First-principles data

Crystal & Symmetry & Functional & Result \\
\hline
Ba3PbO4 & C2/m, #12 & r²SCAN shifted to the HSE06 gap+SOC & real part of the refractive index at 589 nm with the electric field 5° off the a axis 2.17; refractive index at 589 nm for light polarized along b 2.19; refractive index at 589 nm nearly normal to the ab plane 2.22 \\
Cs6GaAs3 & P21/m, #11 & r²SCAN+rVV10 & mean energy of the filled arsenic 4s states measured from the valence band edge -9.22 eV; 4p orbital population per As atom (occupied states) 4.5; mean energy of the filled arsenic 4p states measured from the valence band edge -0.86 eV \\
Cr3Fe2Si2 & R3m, #160 & DFT-r2SCAN & shear modulus 125 GPa; Young's modulus of elasticity 298 GPa; Poisson's ratio (μ) 0.19; ρ_calc 6.85 g/cm³; bulk modulus (K) 161 GPa; A^U 0.16 \\
Ta2Ir2In & P4/mbm, #127 & DFT-r2SCAN & intensity reflection coefficient at 450 nm 56 %; intensity reflection coefficient at 550 nm 55 %; intensity reflection coefficient at 633 nm 55 %; intensity reflection coefficient at 650 nm 55 % \\